Compound	Space group	Functional	Energy above hull [meV/atom]	Density [g/cm³]
Cu2NiTi3(PO4)6	P1	r2SCAN+U	41	3.46